Calculated properties

- cubic TaFeRuAl [F-43m]: DFT (r2SCAN) (remark: without LO-TO splitting) highest Γ-point phonon frequency 325 cm⁻¹
- double perovskite La2MgGeO6: hybrid DFT (HSE06) calculated min. direct gap 6.08 eV
- monoclinic KTlZnCl4 [P2_1/m]: r2SCAN+rVV10 shifted to the HSE06 gap static refractive index n(0) 1.80, ε_inf 3.23, refractive index at 589 nm 1.83, birefringence Δn at long wavelengths 0.043, 589 nm birefringence 0.048, V-number 32
- tetragonal Na2CdCl2Br2 [I4/mmm]: SOGGA hole eff. mass (directional harmonic avg.) 1.461 m0
- YBO3 [P21/m]: HSE06+BSE lowest direct exciton binding energy 0.881 eV, refractive index at λ = 589 nm from the Bethe–Salpeter equation 1.947
- kesterite-type Ag2ZnGeS4, self-localized hole: DFT (r2SCAN) (remark: no self-trapped carrier was found) polaron self-trapping energy 0.00 eV
- tetragonal Al2CS [P-4m2]: r2SCAN with spin–orbit coupling (remark: The undoped crystal's own electrons and holes change the coefficient by 10 μV/K or more up to 10¹⁸ per cm³ at 900 K, and the second set's often at heavier doping and lower temperature too. Those values hang on the gap, and on giving electrons and holes the same relaxation time. r2SCAN usually makes a gap too narrow. HSE06 gives these bands a gap of 1.18 eV) thermopower S (undoped, T = 600 K) -358 μV/K, thermopower S (undoped, T = 900 K) -234 μV/K
- hexagonal Sc3Pt3CuGe2 [P-62m]: DFT (r2SCAN) maximum ρλ over the transport axes 33.7 ×10⁻¹⁶ Ω m²
- Hf4Ru3Rh [I4/mmm]: DFT (r2SCAN) Fermi-level density of states 0.49 per eV per atom
- hexagonal Gd2Be2GeSi [P-6m2]: DFT (r2SCAN) magnetization 1.63 T, Fermi-level spin polarization -39 %
- a-Nb0.6Ba0.4O1.38N0.35/InGaSb2 interface: r2SCAN with hybrid band edges (remark: a learned potential made the glass; this method failed its lab check) conduction-band edge of Nb0.6Ba0.4O1.38N0.35 above that of InGaSb2 1.633 eV, valence-band edge of InGaSb2 above that of Nb0.6Ba0.4O1.38N0.35 2.907 eV
- orthorhombic CuGaTiSe3 [Cmcm]: DFT (r2SCAN) D_calc 5.68 g cm⁻³
- monoclinic Tl2RhF5 [C2/c]: DFT (r2SCAN) energy spacing of the two uppermost valence bands 0.02 eV
- Cs2AlF5 [P4/mmm]: DFT (r2SCAN) lowest optical phonon frequency at Γ (imaginary shown as negative) 57.56 cm⁻¹
- Y2AuSi [P21/m]: DFT (r2SCAN) absorption cross section per unit volume of a small sphere in water from 400 to 700 nm 21 μm²/μm³, absorption cross section per unit volume of a small sphere in water from 700 to 1350 nm 6.8 μm²/μm³
- filled β-manganese Mo3Co2N, neutral vacant nitrogen site, relative to the pure elements, supercell of 24 atoms: DFT (r2SCAN) ΔE_f 2.0 eV
- La2AgSn2 [P4/mbm]: DFT (r2SCAN) imaginary part of the dielectric constant due to interband transitions at 3 eV 13, imaginary part of the dielectric constant due to interband transitions at 5 eV 7.8
- monoclinic Ti(TeO3)2 [P2_1/c]: hybrid DFT (HSE06) calculated min. direct gap 4.07 eV, calculated E_gap with SO coupling 4.02 eV, calculated spin-orbit-corrected direct band-gap energy 4.05 eV
- zinc-blende BeS [F-43m]: hybrid DFT (HSE06) calculated min. direct gap 6.79 eV, calculated E_gap with SO coupling 4.06 eV; vs experiment: band gap = 5.5 eV
- monoclinic C10H15N3O4 [Pc]: r2SCAN+rVV10 mean Bader charge on carbon atoms 0.32 e, mean Bader charge on hydrogen atoms 0.18 e, mean Bader charge on oxygen atoms -0.92 e, mean Bader charge on nitrogen atoms -0.75 e
- tetragonal BeGeAs2 [I-42d]: DFT (r2SCAN) D_calc 4.86 g cm⁻³, formation energy ΔE_cp relative to the most competing phases -66 meV atom⁻¹, cohesive energy per atom 3.60 eV/atom
- triclinic C7H7ClN2 [P-1]: r2SCAN+rVV10 effective electron mass along a direction 8° from [010] 1.2 m0, conduction-band effective mass 13° off the bc-plane normal 3.4 m0, electron effective mass perpendicular to the ab plane 50 m0
- tetragonal HgBeTe2 [I-42d]: AMSET without the carriers' screening of phonons (r2SCAN's bands fitted to HSE06's, with spin-orbit coupling) n-type Seebeck coefficient S (10¹⁹ cm⁻³, 900 K, AMSET) -443 μV/K, 1/τ_POP (electrons, pure crystal, 900 K) 195.9 per ps, polar optical phonon (POP) fraction of intrinsic electron scattering at 900 K 89 %, electrical conductivity at an electron concentration of 10¹⁹ cm⁻³ and 900 K (AMSET) 32 S/cm
- trigonal Mg2HgZn5Se8 [P3m1], -1.5% [11-20] uniaxial strain: DFT (r2SCAN) lowest optical phonon frequency at Γ (imaginary shown as negative) 16.89 cm⁻¹
- Ta4ZnC2P [P-6m2]: DFT (r2SCAN) formation energy from the elements -0.6 eV/atom
- monoclinic LiScAs2O7 [C2]: DFT (r2SCAN) Kurtz–Perry effective second-harmonic generation coefficient d_KP 0.95 pm/V, largest nonlinear optical coefficient d with fundamental and second harmonic polarised in the same direction 1.60 pm/V, Miller's delta 0.088 pm/V
- cubic TaNb3 [Fm-3m]: DFT (r2SCAN) G-modulus 39.4 GPa, Young's modulus 110 GPa, transverse contraction ratio 0.40, D_calc 10.6 g cm⁻³, incompressibility K 182 GPa, universal anisotropy 0.58
- V0.062Zr0.938O2 [P2_1/c], randomly mixed alloy: DFT (r2SCAN) mixing enthalpy ΔH_mix 14.1 meV atom⁻¹, symmetric Margules parameter W 0.722 eV per shared site, net spin magnetization 0.02 μB/atom, D_calc 5.72 g cm⁻³, (V − V_Vegard)/V_Vegard 0.5 %
- orthorhombic V3CrIr4 [Cmmm]: DFT (r2SCAN) electric field gradient V_zz at Cr -1.63 ×10²¹ V/m², η_Q(Cr) 0.93, magnitude of C_Q(Cr) 5.91 MHz, highest-frequency Cr NQR line 3.36 MHz
- Ac3AgHg2 [Cmmm]: DFT (r2SCAN) electric field gradient V_zz at Ag 1.50 ×10²¹ V/m², η_Q(Ag) 0.32
- Pt3Sn2 [Cmcm], neutral H interstitial, 30-atom cell: DFT (r2SCAN) largest atomic shift in the host crystal 0.207 Å
- orthorhombic In4S3 [Pnma], temperature: 900, bands: hse06, carriers: holes, doping: 19: phonons at Γ and the response to a field (r2SCAN) DC dielectric constant specified in the AMSET settings 32.6, effective POP energy 14 meV